DFT results

Ba3Pd4Sn2 (space group C2/m); DFT-r2SCAN; elastic stiffness constant C46: 2.3 GPa
monoclinic Hf₂Ga₂Al₃ (space group C2/m); DFT-r2SCAN; elastic stiffness constant C46: -3.8 GPa